First-principles data

When Ba4TeSe3S4 in Cm, #8 is calculated with rev-vdW-DF2, the conventional cell volume is 737.9 Å³ and the number of atoms in the cell is 24.
When Nb5Te4 in I4/m, #87 is calculated with DFT (PBEsol), the unit-cell volume is 383.2 Å³, the number of atoms in the cell is 18 and the volume per atom is 21.29 Å³.
We ran DFT (PBEsol) on LaRhSi3 in I4mm, #107 and found that its cell volume V (10 atoms) is 176.0 Å³.
When PbZnS2 in P3m1, #156 is calculated with rev-vdW-DF2, the cell volume V is 186.2 Å³ and the number of atoms in the cell is 8.
We ran SG4 on TaWIrNi5 in Amm2, #38 and found that its volume of the unit cell (Z = 2) is 196.5 Å³.
When RuWC2 in P3m1 is calculated with r2SCAN meta-GGA, the cell volume is 49.33 Å³ and the number of atoms in the cell is 4.
We ran DFT (PBEsol) on SrCoAsO6 in P312, #149 and found that its unit cell volume is 110.7 Å³ and its number of formula units Z is 1.
When Pd2AuSn in Pmmm, #47 is calculated with r2SCAN meta-GGA, the unit-cell volume is 270.8 Å³ and the number of atoms in the cell is 16.
We ran MACE-MPA-0 (machine-learned potential) on PdPtSbBi in P3m1 and found that its cell volume is 89.56 Å³ and its number of formula units Z is 1.
We ran MACE-MPA-0 (machine-learned potential) on AuAlO2 in I-42d, #122 and found that its unit cell volume (16 atoms) is 213.0 Å³.
We ran DFT (PBEsol) on InP in P42/mnm, #136 and found that its conventional cell volume is 214.7 Å³ and its number of atoms in the cell is 8.
When Lu12Ni2In3 in I4/mmm, #139 is calculated with r2SCAN meta-GGA, the unit cell volume (34 atoms) is 857.1 Å³.
We ran HSE06 hybrid DFT on Sr2CdAgIn2 in Cm, #8 and found that its volume of the unit cell (12 atoms) is 347.1 Å³ and its volume per atom is 28.92 Å³.
When TiTa2O7 in C2/c, #15 is calculated with r2SCAN meta-GGA, the volume of the unit cell (40 atoms) is 457.6 Å³ and the volume per atom is 11.44 Å³.
When Sr2TiRuO6 in I4/m, #87 is calculated with DFT (PBE), the unit cell volume is 246.0 Å³ and the number of formula units Z is 2.
We ran r2SCAN meta-GGA on NbRhIrZn in I-4m2 and found that its volume of the unit cell is 117.7 Å³ and its number of atoms in the cell is 8.